First-principles data

| crystal | symmetry | case | theory | remark | result |
|---|---|---|---|---|---|
| Ni16Si7Ta6 G phase | - | - | r2SCAN meta-GGA | - | density of states at the Fermi level 0.59 per eV per atom |
| AgTiZn4 | P6/mmm, hexagonal | - | r2SCAN meta-GGA | metallic, and in good metals electrons carry most of the heat | B/G 2.09; longitudinal wave speed c_L 4.68 km/s; transverse speed of sound 2.53 km/s; average speed of sound 2.82 km/s; Debye temp. 340 K; κ_L,min 0.89 W m⁻¹ K⁻¹ |
| P4mm PbTiO3(210) on Fm-3m LaP(100) | - | - | r²SCAN+rVV10 | - | ideal work of separation 1.42 J m-2; shortest interatomic distance across the interface 2.47 Å; interface dipole (ID) -0.18 eV |
| PtS6SnTi | R3, rhombohedral | - | vdW-DF-C09 | - | cell volume per atom 20.1 A^3/atom |
| Y4Bi2Se9 | P-1 | - | HSE06+D3(BJ) | - | theoretical lowest direct bandgap 2.481 eV; m_h* (harmonic average over directions) 1.145 m_0 |
| B6CaHfO18Sr6 | R-3, rhombohedral | - | HSE06 hybrid DFT | - | theoretical bandgap 6.46 eV |
| O4PdS | C2/c, monoclinic | - | PET-OMAD-S (machine-learned potential) | - | polycrystalline shear modulus in the Voigt-Reuss-Hill approximation 16.52 GPa; E_Hill 40.98 GPa; ν_VRH 0.240; longitudinal sound speed in the polycrystalline material 3.546 km/s; S-wave velocity of the polycrystalline material 2.074 km/s; Debye temperature from elastic constants 280.2 K |
| Ga2S2Te | I41md, tetragonal | antisite Te on the Ga sublattice | HSE06 hybrid DFT | further charges may be stable | (+3/+1) transition level above the valence band 0.07 eV; (+3/+1) transition level below the conduction band 2.94 eV; (+1/0) donor level above the valence band 0.95 eV; (+1/0) donor level below the conduction band 2.06 eV; (0/-1) acceptor level above the valence band 1.20 eV; (0/-1) acceptor level below the conduction band 1.82 eV |